DFT results

crystal	space group	theory	result
cubic YVO3	Pm-3m, No. 221	DFT (PBEsol)	volume of the unit cell (5 atoms) 53.59 Å³
orthorhombic Sc2InGaAl2N6	Amm2, No. 38	PET-MAD-S 1.6 (machine-learned potential)	conventional cell volume 247.1 Å³; number of atoms in the cell 24; volume per atom 10.30 Å³
Mg3ZnHg2O6	Pm	HSE06 hybrid DFT	cell volume V 142.7 Å³; number of atoms in the cell 12
tetragonal Rb2MgCoF6	P4/mmm, No. 123	PBE+U	unit cell volume 142.7 Å³; number of formula units Z 1
rhombohedral Pb3Zn2SeTe4	R3m, No. 160	DFT (PBEsol)	unit-cell volume (hexagonal axes) 834.4 Å³; number of formula units Z 3
orthorhombic Cu3ZnO4	C222, No. 21	r2SCAN meta-GGA	conventional cell volume 353.0 Å³; number of atoms in the cell 32
L12 TiZn3	Pm-3m	DFT (PBEsol)	volume of the conventional unit cell (4 atoms) 57.49 Å³
Hf2N	P-3m1	r2SCAN meta-GGA	volume of the unit cell 46.50 Å³; number of formula units Z 1; volume per atom 15.50 Å³
monoclinic C6H12Cl2MnN4O2	P21/c, No. 14	r2SCAN+rVV10	unit cell volume 569.2 Å³; number of formula units Z 2
hexagonal CsBa(CO3)F	P-6m2, No. 187	r2SCAN meta-GGA	cell volume 138.7 Å³; number of formula units Z 1
tetragonal CaPdGa2Si	I4mm, No. 107	HSE06 hybrid DFT	unit cell volume (10 atoms) 185.5 Å³
BeHfSe2	P63mc	r2SCAN+rVV10	volume of the unit cell 145.6 Å³; number of formula units Z 2
tetragonal Sc5Sb4Se	I4/m, No. 87	r2SCAN+rVV10	unit-cell volume 483.0 Å³; number of formula units Z 2; volume per atom 24.15 Å³
hexagonal TlGaSSe	P63mc, No. 186	r2SCAN+D3(BJ)	cell volume 205.3 Å³; number of formula units Z 2
tetragonal Ba3ZrSn2O9	P4/mmm, No. 123	r2SCAN meta-GGA	cell volume 216.0 Å³; number of formula units Z 1
orthorhombic NpV2PoO8	Imm2, No. 44	r2SCAN meta-GGA	cell volume V (24 atoms) 337.9 Å³
orthorhombic TaVS5	Pmn21, No. 31	DFT (PBE)	volume of the unit cell (14 atoms) 427.2 Å³
rhombohedral Sm3YPt4O14	R-3m, No. 166	r2SCAN+rVV10	unit cell volume (hexagonal axes, 66 atoms) 813.8 Å³; volume per atom 12.33 Å³
cubic Sn(TeO3)2	Pa-3, No. 205	r2SCAN meta-GGA	unit cell volume (Z = 4) 616.7 Å³; volume per atom 17.13 Å³
WAl	Fd-3m	DFT-LDA	unit-cell volume 233.6 Å³; number of atoms in the cell 16; volume per atom 14.60 Å³
wurtz-stannite Li2CdSnS4	-	DFT (PBE)	volume of the unit cell (Z = 2) 374.2 Å³; volume per atom 23.39 Å³
CaHg2As2	I4/mmm	PBE+D3(BJ)	conventional cell volume (10 atoms) 250.6 Å³
triclinic RhBi2	P-1, No. 2	r2SCAN meta-GGA	cell volume 316.1 Å³; number of atoms in the cell 12; volume per atom 26.34 Å³
HfLiNi	I4mm	PET-OMat-S (machine-learned potential)	unit cell volume (Z = 2) 90.98 Å³